Simulation summary

We ran r²SCAN+U on CoFe3Mn2O8 [R-3m] and found that its volume of the unit cell (hexagonal axes) is 461.6 Å³ and its number of atoms in the cell is 42. When scheelite-type lithium gadolinium molybdate [I-4] is calculated with r²SCAN+U, the volume of the unit cell is 298.6 Å³ and the number of atoms in the cell is 24. We ran r2SCAN on AgCs2PaTe4 [Fddd] and found that its volume of the unit cell is 3014 Å³, its number of atoms in the cell is 64 and its volume per atom is 47.09 Å³. When Ge3MgO12Zn5 [P1] is calculated with PBEsol, the volume of the unit cell (Z = 2) is 559.3 Å³. We ran WC on TaFe2Al [P4/mmm] and found that its volume of the unit cell is 51.19 Å³, its number of atoms in the cell is 4 and its volume per atom is 12.80 Å³. When CoIr3 [I4/mmm] is calculated with PBEsol, the volume of the unit cell (8 atoms) is 105.6 Å³ and the volume per atom is 13.20 Å³. When InAsO4 [Cmcm] is calculated with HSE06, the volume of the unit cell (24 atoms) is 318.1 Å³. When Al3Co2Ni [P4/mmm] is calculated with r2SCAN, the volume of the unit cell (6 atoms) is 68.53 Å³. When AsKMn4Se3 [Pmc2_1] is calculated with r2SCAN, the volume of the unit cell (Z = 2) is 464.0 Å³. When CdCl6MnNa2 [R3] is calculated with r²SCAN+U, the volume of the unit cell (hexagonal axes, Z = 3) is 711.3 Å³. When Cu2Ni5Zn2 [P-1] is calculated with r2SCAN, the volume of the unit cell (Z = 1) is 100.4 Å³. We ran r2SCAN on Hg3S2Se [Pmn2_1] and found that its volume of the unit cell is 325.9 Å³ and its number of atoms in the cell is 12. When W2CuAl4Si [P-4m2] is calculated with r2SCAN, the volume of the unit cell is 113.0 Å³ and the number of formula units Z is 1. When Mg2Mo3O8 [P6_3mc] is calculated with r2SCAN, the volume of the unit cell is 296.1 Å³ and the number of formula units Z is 2. We ran LDA on Li3NaO6Sn2 [P1] and found that its volume of the unit cell is 146.7 Å³ and its number of formula units Z is 1. When α-Bi2O5Se [Aem2] is calculated with r2SCAN, the volume of the unit cell is 1036 Å³ and the number of atoms in the cell is 64. When In2GaP3 [Imm2] is calculated with PBEsol, the volume of the unit cell (12 atoms) is 282.0 Å³ and the volume per atom is 23.50 Å³. When HfPt2 [Fmmm] is calculated with PBEsol, the volume of the unit cell is 202.3 Å³, the number of atoms in the cell is 12 and the volume per atom is 16.86 Å³. We ran r2SCAN on ordered Si0.5Ge0.5O2 [C222_1] and found that its volume of the unit cell (24 atoms) is 344.0 Å³. We ran PBEsol+D3(BJ)-ATM on GaPd2Sc3Zn3 [P-6] and found that its volume of the unit cell (9 atoms) is 145.6 Å³ and its volume per atom is 16.18 Å³. When YAH (yttrium orthoaluminate) is calculated with revPBE, the volume of the unit cell is 122.1 Å³ and the number of formula units Z is 2. We ran MACE-MPA-0 (machine-learned potential) on ordered Mg0.25Hg0.75S0.5Se0.5 [R3m] and found that its volume of the unit cell (hexagonal axes) is 672.4 Å³ and its number of atoms in the cell is 24. When Ge4SSeTe2 [I-42m] is calculated with PBEsol (remark: doubtful), the volume of the unit cell is 453.2 Å³ and the number of formula units Z is 2. When AuBi2Pd8 [C2/m] is calculated with r²SCAN+rVV10, the volume of the unit cell (Z = 2) is 369.6 Å³ and the volume per atom is 16.80 Å³. When Al2LaPtSi [I4mm] is calculated with r2SCAN, the volume of the unit cell (10 atoms) is 195.0 Å³. We ran HSE06 on ZnSe [Fm-3m] and found that its volume of the unit cell (Z = 4) is 151.6 Å³. We ran r²SCAN+D3(BJ) on CSe2Ta2 [C2/m] and found that its volume of the unit cell is 172.8 Å³ and its number of formula units Z is 2. When F6NiTc [P2_1/c] is calculated with r²SCAN+U, the volume of the unit cell is 205.1 Å³ and the number of atoms in the cell is 16. When cubic perovskite potassium lead tribromide is calculated with SCAN, the volume of the unit cell is 204.7 Å³ and the number of atoms in the cell is 5. When O24OsW7 [P1] is calculated with HSE06, the volume of the unit cell (32 atoms) is 439.4 Å³. When Ga7AsSb6 [R3m] is calculated with PET-MAD-S 1.6 (machine-learned potential), the volume of the unit cell (hexagonal axes) is 1177 Å³ and the number of atoms in the cell is 42. We ran PBEsol on F2HLi [R-3m] and found that its volume of the unit cell (hexagonal axes, 12 atoms) is 100.9 Å³ and its volume per atom is 8.404 Å³.